First-principles data

1. Au2TiAl (P4/mmm): MS1 unit cell volume (4 atoms) 64.88 Å³
2. orthorhombic CoYb2RaO5 (Immm): r²SCAN+U cell volume 246.8 Å³, number of atoms in the cell 18, volume per atom 13.71 Å³
3. tetragonal Nb2Ba2O5 (I4/mmm): r²SCAN conventional cell volume (Z = 8) 1097 Å³
4. trigonal Ta2Si3C5 (P3m1): HSE06 cell volume (Z = 1) 118.4 Å³
5. orthorhombic ScAsO4 (Cmmm): GGA-PBEsol unit cell volume 128.2 Å³, number of atoms in the cell 12
6. NiAs-type BiNi: r²SCAN volume of the unit cell 76.92 Å³, number of formula units Z 2
7. rhombohedral Ga2HgS2 (R-3m): r²SCAN+rVV10 unit-cell volume (hexagonal axes) 344.8 Å³, number of formula units Z 3
8. monoclinic W2NbZrC2 (Pm): GGA-PBEsol cell volume V 81.33 Å³, number of formula units Z 1
9. CaPtNiGe2 (F222): GGA-PBEsol conventional cell volume (Z = 4) 347.2 Å³, volume per atom 17.36 Å³
10. trigonal PtCsRbF6 (P312): GGA-PBEsol unit cell volume (Z = 1) 200.8 Å³
11. cubic Hf3GeO8 (P-43m): CHGNet 0.3.0 (machine-learned potential) conventional cell volume (12 atoms) 130.2 Å³
12. TaPt2 (I4/mmm): HSE06 unit cell volume 96.29 Å³, number of atoms in the cell 6, volume per atom 16.05 Å³